crystal; space group; system; lab value; method; remark; result
ordered In0.75Ga0.25S; P3m1; -; -; r²SCAN+D3(BJ); -; volume 25 Å³/atom
Y5Pt2Bi; I4/mcm; -; -; DFT-r2SCAN; -; formation energy -1.0 eV/atom
Hg3Cs2GeTe6; C2/c; temperature: 300; -; Boltzmann equation in PET-MAD, on a structure that the potential relaxed and DFT didn't; -; mean width of the phonons, as a share of their frequency, at 300 K by the Boltzmann equation in a learned potential 12.00 %
Al3MnSr; Pm-3m; -; -; DFT-r2SCAN; -; bulk modulus 55 GPa
Cu3S2; P-421m; -; -; DFT-r2SCAN; -; magnetic moment 0.1 μB/atom
AlAuTe; C2/m; -; -; r²SCAN+rVV10; -; "states at the Fermi level per eV per atom of its element (Au 5d) 0.010; states at the Fermi level per eV per atom of its element (Al 3p) 0.066; states at the Fermi level per eV per atom of its element (Te 5s) 0.006; states at the Fermi level per eV per atom of its element (Te 5p) 0.078"
SnCdCu2Se3S; Cm; electron transport; -; HSE06 with spin–orbit coupling; -; "Seebeck coefficient at 300 K (doping 1e+18 per cm³) -212 μV/K; Seebeck coefficient at 300 K (doping 1e+19 per cm³) -71 μV/K; Seebeck coefficient at 300 K (doping 1e+20 per cm³) -23 μV/K"
ZnTe; F-43m; Cl on Te's site next to a vacancy of Te; -; DFT-r2SCAN; "the host may rearrange around Cl_Te–v_Te(+1); v_Te can rearrange into a lower defect"; binding energy (positive if they attract) (Cl_Te(+1) + v_Te(0) → Cl_Te–v_Te(+1)) 0.49 eV
InSb4F13; I-4; -; -; DFT-r2SCAN; -; "field gradient Vzz (In) -3.66 ×10²¹ V/m²; field gradient's asymmetry (In) 0.00; quadrupole coupling size (In) 68.3 MHz; highest NQR line (In) 11.4 MHz; field gradient Vzz (Sb) -37.0 ×10²¹ V/m²; field gradient's asymmetry (Sb) 0.12"
Li2RbCsGeO4; P-1; -; -; MACE-MPA-0+D3(BJ) (machine-learned potential); -; formation energy -2.0 eV/atom
Ti5Co6In; Cmmm; -; -; DFT-r2SCAN; -; "shear modulus 95.2 GPa; Young's modulus 238 GPa; Poisson ratio 0.25; density 7.21 g/cm³; hydrostatic bulk modulus 161 GPa; universal anisotropy index 0.02"
NdLu3Ti4O14; R32; -; -; DFT-PBEsol; -; "shear modulus 70 GPa; Young's modulus 182 GPa"
Ca3C3Cl2; Cmcm; -; -; r²SCAN shifted to the HSE06 gap; -; "refractive index at 589 nm (along a) 2.07; refractive index at 589 nm (along b) 2.04; refractive index at 589 nm (along c) 3.04"
TiFeNiPt; Pmmm; -; -; r²SCAN with spin–orbit coupling; -; orbital moments (spins along b, Pt) 0.034 μB
vertical LaOCl/MgPSe3 heterostructure of monolayers; -; -; -; r²SCAN+rVV10 with HSE06 band edges; this method failed a lab check: barrier for holes; hole barrier from the lower sheet into the upper 1.47 eV
AgScMg4; P4/mmm; -; -; AM05; -; formation energy -0.1 eV/atom
Al2GaCa (001); Pnma; slab thickness = 16.9 Å; -; DFT-PBEsol; -; surface energy 1.0 J/m2
VMn2Ge; Fm-3m; -; -; PBEsol+DMFT at 600 K with a fixed double counting; -; magnetic ions' share of the states at the poorer edge of the gap by DMFT, taken as 0 if there is no gap or a wide band sets it 0.00 %
Ga4CdAs4S; R3m; F_S; -; r²SCAN with HSE06 band edges; -; emission width at 300 K (hole capture at charge -1) 0.30 eV
film of a-Ta0.6Ca0.4O1.9 on GaN; -; -; -; r²SCAN with hybrid band edges; a learned potential made the glass; hole barrier 1.324 eV
Rh2Ti4N; Fd-3m; -; -; DFT-r2SCAN; -; "electrons per atom (filled shells, Ti 3d) 2.7; band centre from the Fermi level (filled shells, Ti 3d) -2.28 eV; electrons per atom (filled shells, Rh 4d) 8.3; band centre from the Fermi level (filled shells, Rh 4d) -3.25 eV; electrons per atom (filled shells, N 2p) 4.2; band centre from the Fermi level (filled shells, N 2p) -5.00 eV"
Ra2BiI; R-3m; -; -; r²SCAN+rVV10; -; electron effective mass 0.41 m_e
Au5Ti3; P4/mmm; -; -; PBEsol+DMFT; -; "largest lasting moment of a d shell in the paramagnet 0.422 μB; largest instantaneous moment of a d shell 1.700 μB; mass enhancement of the quasiparticles 1.408"
wurtzite-stannite HgAg2GeS4; -; -; HgAg2GeS4 (orthorhombic): density 5.629 g/cm³ (calculated from X-ray cell); DFT-r2SCAN; -; "density 5.54 g/cm³; energy above competing phases -6 meV/atom; cohesive energy 3.02 eV/atom"